DFT results

r2SCAN with HSE06 band edges predicts that interstitial Ge in cadmium germanium nitride (CdGeN2) (I-42d, tetragonal) (remark: further charges may be stable) has an E(0/+) - E_VBM of 2.01 eV and an E_CBM - E(0/+) of 0.02 eV.